Ge2Ru2Y (I4/mmm, tetragonal)
functional: PBEsol
c33: 222.2 GPa
c44: 57.09 GPa
polycrystalline Poisson's ratio ν (Hill average): 0.317
polycrystalline P-wave velocity: 5.258 km/s
isotropic aggregate VS: 2.721 km/s
Debye temperature ΘD from the average sound velocity: 350.4 K

AlB2-type tantalum diboride
functional: PBEsol
c33: 480.9 GPa
c44: 225.6 GPa
polycrystalline Poisson's ratio ν (Hill average): 0.229
polycrystalline P-wave velocity: 6.972 km/s
isotropic aggregate VS: 4.134 km/s
Debye temperature ΘD from the average sound velocity: 654.1 K
expt.: Debye temperature = 452 K (calorimetric, low-temperature heat capacity)

Zn2SSe (P-4m2), +3% biaxial strain in the (001) plane
functional: PBEsol
c33: 80.47 GPa
c44: 43.12 GPa
strain energy Es: 8.582 meV/atom
avg. in-plane stress (+ = tension): 2.327 GPa
polycrystalline Poisson's ratio ν (Hill average): 0.296
polycrystalline P-wave velocity: 4.726 km/s

Al2InN4Sc (P4mm, tetragonal)
functional: PBEsol
c33: 347.2 GPa
c44: 162.0 GPa
polycrystalline Poisson's ratio ν (Hill average): 0.223
polycrystalline P-wave velocity: 8.526 km/s
isotropic aggregate VS: 5.090 km/s
Debye temperature ΘD from the average sound velocity: 770.8 K

ClO3Rb (R3m, rhombohedral)
functional: PBEsol
c33: 14.88 GPa
c44: 11.28 GPa
polycrystalline Poisson's ratio ν (Hill average): 0.253
polycrystalline P-wave velocity: 3.013 km/s
isotropic aggregate VS: 1.732 km/s
Debye temperature ΘD from the average sound velocity: 221.6 K

AlBN2 (R3m, rhombohedral), +1.5% equibiaxial strain in (0001)
functional: PBEsol
c33: 648.1 GPa
c44: 120.7 GPa
strain energy Es: 6.492 meV/atom
avg. in-plane stress (+ = tension): 8.383 GPa
polycrystalline Poisson's ratio ν (Hill average): 0.262
polycrystalline P-wave velocity: 11.17 km/s

CHfN2Nb2 (P-3m1, trigonal)
functional: r2SCAN
c33: 464.4 GPa
c44: 197.2 GPa
isotropically averaged Drude plasma energy: 6.938 eV
intraband plasma energy for polarisation parallel to the basal plane: 7.310 eV
unscreened plasma frequency along c: 6.129 eV
direction-averaged ρλ: 8.180 10⁻¹⁶ Ω m²

HfOSi (P4/nmm, tetragonal)
functional: PBEsol
c33: 466.6 GPa
c44: 100.3 GPa
polycrystalline Poisson's ratio ν (Hill average): 0.243
polycrystalline P-wave velocity: 5.998 km/s
isotropic aggregate VS: 3.496 km/s
Debye temperature ΘD from the average sound velocity: 494.8 K

Hf2TaC2N (P-3m1)
functional: PBEsol
c33: 516.4 GPa
c44: 228.0 GPa
isotropically averaged Drude plasma energy: 5.860 eV
intraband plasma energy for polarisation parallel to the basal plane: 6.327 eV
unscreened plasma frequency along c: 4.791 eV
direction-averaged ρλ: 11.63 10⁻¹⁶ Ω m²

BaMg2Sb2 (P-3m1, trigonal), at the lattice parameters of BaMg2Bi2
functional: PBEsol
c33: 58.71 GPa
c44: 25.33 GPa
polycrystalline Poisson's ratio ν (Hill average): 0.201
polycrystalline P-wave velocity: 3.833 km/s
isotropic aggregate VS: 2.344 km/s
Debye temperature ΘD from the average sound velocity: 239.5 K

wurtzite magnesium telluride
functional: LDA
c33: 60.51 GPa
c44: 10.17 GPa
polycrystalline Poisson's ratio ν (Hill average): 0.364
polycrystalline P-wave velocity: 3.737 km/s
isotropic aggregate VS: 1.729 km/s
Debye temperature ΘD from the average sound velocity: 182.1 K

Al5MoRhW (P4/mmm, tetragonal)
functional: PBEsol
c33: 246.8 GPa
c44: 93.27 GPa
polycrystalline Poisson's ratio ν (Hill average): 0.321
polycrystalline P-wave velocity: 5.945 km/s
isotropic aggregate VS: 3.052 km/s
Debye temperature ΘD from the average sound velocity: 415.2 K

2H-aluminum phosphide
functional: PBEsol
c33: 172.3 GPa
c44: 36.11 GPa
polycrystalline Poisson's ratio ν (Hill average): 0.282
empirical Vickers hardness estimate: 6.691 GPa
polycrystalline P-wave velocity: 7.870 km/s
isotropic aggregate VS: 4.339 km/s
expt.: AlP (zincblende, F-43m): Knoop hardness = 500 kgf/mm² (300 K)

NbRu3Al2 (P-3m1)
functional: PBEsol
c33: 383.9 GPa
c44: 110.5 GPa
isotropically averaged Drude plasma energy: 3.720 eV
intraband plasma energy for polarisation parallel to the basal plane: 3.840 eV
unscreened plasma frequency along c: 3.466 eV
direction-averaged ρλ: 15.54 10⁻¹⁶ Ω m²

GeMoSi (I4mm, tetragonal)
functional: PBEsol
c33: 425.2 GPa
c44: 175.8 GPa

AlGa2N3 (I-4m2, tetragonal)
functional: PBEsol
c33: 272.4 GPa
c44: 159.5 GPa
polycrystalline Poisson's ratio ν (Hill average): 0.261
empirical Vickers hardness estimate: 16.62 GPa
polycrystalline P-wave velocity: 8.074 km/s
isotropic aggregate VS: 4.594 km/s

D022 tantalum trialuminide
functional: PBEsol
c33: 290.6 GPa
c44: 109.8 GPa
polycrystalline Poisson's ratio ν (Hill average): 0.189
polycrystalline P-wave velocity: 6.397 km/s
isotropic aggregate VS: 3.962 km/s
Debye temperature ΘD from the average sound velocity: 520.6 K

CaCd2P2 (P-3m1, trigonal)
functional: PBEsol
c33: 98.41 GPa
c44: 34.40 GPa
polycrystalline Poisson's ratio ν (Hill average): 0.252
polycrystalline P-wave velocity: 4.781 km/s
isotropic aggregate VS: 2.755 km/s
Debye temperature ΘD from the average sound velocity: 326.5 K

KNbS2 (P63/mmc)
functional: PBEsol
c33: 165.8 GPa
c44: 45.68 GPa
polycrystalline Poisson's ratio ν (Hill average): 0.237
polycrystalline P-wave velocity: 5.903 km/s
isotropic aggregate VS: 3.467 km/s
Debye temperature ΘD from the average sound velocity: 424.9 K

CdCSe3 (R-3c)
functional: PBEsol
c33: 45.20 GPa
c44: 11.92 GPa
polycrystalline Poisson's ratio ν (Hill average): 0.357
polycrystalline P-wave velocity: 3.526 km/s
isotropic aggregate VS: 1.661 km/s
Debye temperature ΘD from the average sound velocity: 196.0 K

BGaP2 (R3m, rhombohedral)
functional: LDA
c33: 293.9 GPa
c44: 76.27 GPa

La2Mg17 (R-3m)
functional: PBEsol
c33: 82.33 GPa
c44: 27.75 GPa
polycrystalline Poisson's ratio ν (Hill average): 0.205
polycrystalline P-wave velocity: 5.584 km/s
isotropic aggregate VS: 3.402 km/s
Debye temperature ΘD from the average sound velocity: 386.1 K

AgCu2Ni (P4/mmm, tetragonal)
functional: PBEsol
c33: 195.0 GPa
c44: 88.82 GPa
isotropically averaged Drude plasma energy: 5.919 eV
intraband plasma energy for polarisation parallel to the basal plane: 5.780 eV
unscreened plasma frequency along c: 6.188 eV
direction-averaged ρλ: 8.982 10⁻¹⁶ Ω m²

BaHgO2 (R-3m, rhombohedral), -1.5% equibiaxial strain in (0001)
functional: PBEsol
c33: 154.3 GPa
c44: 4.42 GPa
strain energy Es: 2.402 meV/atom
avg. in-plane stress (+ = tension): -1.018 GPa
polycrystalline Poisson's ratio ν (Hill average): 0.406